Within PBEsol, GaKSe$_{2}$ (I$\bar{4}$2d, No. 122) is found to have a conventional cell volume of 454.1 Å³, a number of formula units Z of 4 and a volume per atom of 28.38 Å³.
Within PBEsol, Ru$_{2}$LaSi$_{2}$N (I4/mmm, No. 139) is found to have a conventional cell volume of 189.5 Å³ and a number of atoms in the cell of 12.